PET-OMat-S+D3(BJ) (machine-learned potential) run on LuBrI2 in P21/m, no. 11 finished: ΔE_f = -1.79 eV/atom
r²SCAN+rVV10 run on Pm-3m BaSnO3(110) on Pnma LaLuO3(100) finished: work of separation (WoS) = 3.01 J/m2, shortest interatomic distance across the interface = 2.06 angstrom, potential step due to the interface dipole = 0.69 eV
r²SCAN+U run on Fe2GeO5 in Cmcm, no. 63 finished: EFG tensor eigenvalue V_zz for Fe = 4.66 ×10²¹ V/m², electric field gradient asymmetry η at the iron nucleus = 0.51, EFG tensor eigenvalue V_zz for Ge = 5.98 ×10²¹ V/m², electric field gradient asymmetry η at the germanium nucleus = 0.35, Ge quadrupolar coupling constant C_Q (absolute value) = 28.3 MHz, max. NQR freq. (Ge) = 4.67 MHz
DFT-r2SCAN run on Zr3Rh2PtZn3 in P-62m finished: C11 = 214 GPa, C12 = 138 GPa, C13 = 134 GPa, C33 = 172 GPa, C44 = 58.6 GPa
TPSSh run on InSH in Pm, +1% uniaxial strain along [001] finished: calculated band gap = 2.44 eV
r²SCAN+rVV10 run on Pb2STe in Cmmm finished: calculated band gap = 0.61 eV
rev-vdW-DF2 run on InGaS2 in Cm finished: minimum optical phonon frequency ω_min at the Γ point (imaginary modes negative) = 77.96 cm⁻¹
r²SCAN with HSE06 band edges run on wolframite-type scandium orthoniobate in P2/c, no. 13, Zr_Sc center (remark: further charges may be stable) finished: (+1/0) CTL above the VBM = 4.44 eV
r²SCAN+U run on MgFeTi(PO4)3 in R3c, no. 161 finished: average volume per atom = 12.0 Å3/atom
DFT-r2SCAN run on Au4Ga4Sn3 in Immm, no. 71 finished: N(E_F) including spin-orbit coupling = 0.40 per eV per atom
DFT-PBEsol run on KInW2O8 in P-3m1 finished: minimum optical phonon frequency ω_min at the Γ point (imaginary modes negative) = 42.08 cm⁻¹, ⟨ε_∞⟩ = 2.962, zero-frequency electronic refractive index (directional average) = 1.721, refractive index difference n_e − n_o = -0.044
DFT-r2SCAN run on Y12Co6Bi in Im-3, no. 204 finished: number of 6p electrons per bismuth atom in filled states = 3.9, occupied Bi 6p band center relative to the Fermi level = -3.00 eV